DFT results

CuPt-ordered In0.5Ga0.5P; PBEsol; average electron effective mass 0.08 m₀; vs lab value: In0.5Ga0.5P (partially ordered, R3m): electron mass = 0.08 m_e (film, from linear shift of interface free-electron to acceptor line in GaAs/In0.5Ga0.5P heterostructure, magneto-photoluminescence)
LaYB2N4 in R32; r2SCAN+rVV10; mean atomic volume 12 Å3/atom
Na2ZrTeO6 in R-3; r2SCAN; formation energy -2.2 eV/atom
InNbF6 in R-3; r2SCAN+rVV10; density 4.34 g/cm³; cohesive energy E_c 4.88 eV/atom